| Formula | Symmetry | Method | Lowest optical phonon at the zone centre (negative if imaginary) [cm⁻¹] | Mean electronic relative permittivity | Long-wavelength refractive index (mean over directions) | Birefringence (extraordinary less ordinary index) |
|---|---|---|---|---|---|---|
| Rb2NaAsF6 | Fm-3m | r2SCAN+D3(BJ)-ATM | 59.18 | 2.342 | 1.530 | 0.000 |